Simulation summary

r2SCAN and r2SCAN+rVV10 predicts that monoclinic As1 Mg1 P1 Sn1 (Cc) (remark: signs depend on the cell's orientation) has a Pockels coefficient r11 of -0.43 pm/V, a Pockels coefficient r31 of 0.41 pm/V, a Pockels coefficient r62 of 0.37 pm/V and a Pockels coefficient r33 of -0.09 pm/V.